DFT results

Q: What does PBE+U give for Ca2VTaO6 (space group P21/m)?
A: The unit cell volume is 241.8 Å³, the number of formula units Z is 2 and the volume per atom is 12.09 Å³.

Q: What does r2SCAN+rVV10 give for YAlSe3 (space group Pm)?
A: The unit cell volume is 274.6 Å³ and the number of formula units Z is 2.